Computed values

formula & space group & theory & result \\
\hline
AlIr$_6$Sc$_5$ & Immm & r2SCAN & average Bader charge of Sc 1.63 e; average Bader charge of Ir -1.70 e; average Bader charge of Al 2.02 e \\
La$_2$RhSe & R$\bar{3}$m & r2SCAN+rVV10 & average Bader charge of La 1.51 e; average Bader charge of Rh -1.68 e; average Bader charge of Se -1.35 e \\
BaGeO2S & Cmcm & r2SCAN & average Bader charge of Ba 1.59 e; average Bader charge of Ge 2.22 e; average Bader charge of O -1.32 e; average Bader charge of S -1.18 e \\
Cu2Ag2Au7 & Imm2 & r2SCAN & average Bader charge of Cu 0.39 e; average Bader charge of Ag 0.25 e; average Bader charge of Au -0.18 e \\
AsMgRu & Pnma & r2SCAN & average Bader charge of Mg 1.63 e; average Bader charge of Ru -0.75 e; average Bader charge of As -0.87 e \\
Y2IrPtAl4 & Amm2 & r2SCAN & average Bader charge of Y 1.69 e; average Bader charge of Ir -4.35 e; average Bader charge of Pt -3.97 e; average Bader charge of Al 1.24 e \\
LaRhCuSn2 & P4/nmm & r2SCAN & average Bader charge of La 1.58 e; average Bader charge of Rh -1.16 e; average Bader charge of Cu -0.37 e; average Bader charge of Sn -0.02 e \\
K$_4$La$_3$O$_8$Pu & R$\bar{3}$m & r2SCAN+U & average Bader charge of K 0.81 e; average Bader charge of La 2.03 e; average Bader charge of Pu 2.02 e; average Bader charge of O -1.42 e \\
CGaLaY$_2$ & P4/mmm & r2SCAN & average Bader charge of La 1.35 e; average Bader charge of Y 1.57 e; average Bader charge of Ga -2.21 e; average Bader charge of C -2.27 e \\
ZnHf6N3 & P21/m & r2SCAN & average Bader charge of Zn -1.48 e; average Bader charge of Hf 1.23 e; average Bader charge of N -1.97 e \\
CoGdSi$_3$ & I4mm & r2SCAN & average Bader charge of Gd 1.56 e; average Bader charge of Co -1.08 e; average Bader charge of Si -0.16 e \\
Np$_2$RbSe$_6$Tl$_3$ & C2/m & r2SCAN+rVV10 & average Bader charge of Rb 0.78 e; average Bader charge of Tl 0.56 e; average Bader charge of Np 1.87 e; average Bader charge of Se -1.03 e \\
AsGa$_2$Pd$_8$ & C2/m & r2SCAN & average Bader charge of Pd -0.19 e; average Bader charge of Ga 0.67 e; average Bader charge of As 0.20 e \\
KNiO$_8$Os$_2$ & C2/m & r2SCAN+U & average Bader charge of K 0.88 e; average Bader charge of Ni 1.41 e; average Bader charge of Os 2.52 e; average Bader charge of O -0.92 e \\
C$_{11}$H$_{20}$Cl$_2$GeN$_2$ & Cc & r2SCAN+rVV10 & average Bader charge of N -1.30 e; average Bader charge of H 0.04 e; average Bader charge of Ge 1.03 e; average Bader charge of C 0.19 e; average Bader charge of Cl -0.64 e \\
La2Ir2Pt2P3 & I-4m2 & r2SCAN & average Bader charge of La 1.66 e; average Bader charge of Ir -0.44 e; average Bader charge of Pt -0.75 e; average Bader charge of P -0.31 e \\
La3Ir2Ge7 & Cmmm & r2SCAN & average Bader charge of La 1.52 e; average Bader charge of Ir -1.27 e; average Bader charge of Ge -0.29 e \\
Al$_3$MgPd$_3$ & R$\bar{3}$m & r2SCAN & average Bader charge of Mg 1.59 e; average Bader charge of Pd -2.06 e; average Bader charge of Al 1.53 e \\
Cu$_2$Ga$_4$La$_3$ & Cm & r2SCAN & average Bader charge of La 1.37 e; average Bader charge of Cu -0.66 e; average Bader charge of Ga -0.70 e \\
Fr$_3$O$_4$Pt$_2$ & Cmcm & r2SCAN & average Bader charge of Fr 0.84 e; average Bader charge of Pt 0.82 e; average Bader charge of O -1.04 e \\
B$_6$Hf$_2$Ta & P6/mmm & r2SCAN & average Bader charge of Hf 1.68 e; average Bader charge of Ta 1.49 e; average Bader charge of B -0.81 e \\
AgNTiZr$_2$ & P4/mmm & r2SCAN & average Bader charge of Zr 1.44 e; average Bader charge of Ti 1.10 e; average Bader charge of Ag -1.88 e; average Bader charge of N -2.10 e \\
La$_4$SrTe$_8$Y$_3$ & R$\bar{3}$m & r2SCAN+rVV10 & average Bader charge of Sr 1.37 e; average Bader charge of La 1.46 e; average Bader charge of Y 1.69 e; average Bader charge of Te -1.53 e \\
C$_7$H$_9$FO$_3$ & P2$_1$2$_1$2$_1$ & r2SCAN+rVV10 & average Bader charge of C 0.36 e; average Bader charge of H 0.20 e; average Bader charge of O -1.19 e; average Bader charge of F -0.68 e \\
Ni$_{12}$Si$_3$V & P4/mmm & r2SCAN & average Bader charge of V 1.17 e; average Bader charge of Ni -0.20 e; average Bader charge of Si 0.42 e \\
TiCo3Ga2 & P4/mmm & r2SCAN & average Bader charge of Ti 1.38 e; average Bader charge of Co -0.60 e; average Bader charge of Ga 0.21 e \\
Ba$_6$OSSn$_2$ & Fm$\bar{3}$m & r2SCAN+rVV10 & average Bader charge of Ba 1.22 e; average Bader charge of Sn -2.18 e; average Bader charge of O -1.49 e; average Bader charge of S -1.48 e \\
Cr$_2$O$_8$OsTl & Cmmm & r2SCAN+U & average Bader charge of Tl 1.71 e; average Bader charge of Cr 1.96 e; average Bader charge of Os 2.67 e; average Bader charge of O -1.04 e \\
LaCo4Ga & P-6m2 & r2SCAN & average Bader charge of La 1.40 e; average Bader charge of Co -0.31 e; average Bader charge of Ga -0.17 e \\
Ba2YGaS5 & P-1 & r2SCAN+rVV10 & average Bader charge of Ba 1.50 e; average Bader charge of Y 2.03 e; average Bader charge of Ga 1.25 e; average Bader charge of S -1.26 e \\
HfNbGa & P4/nmm & r2SCAN & average Bader charge of Hf 1.33 e; average Bader charge of Nb 0.25 e; average Bader charge of Ga -1.58 e \\
CoGe$_2$Lu$_2$ & C2/m & r2SCAN & average Bader charge of Lu 1.56 e; average Bader charge of Co -0.78 e; average Bader charge of Ge -1.17 e \\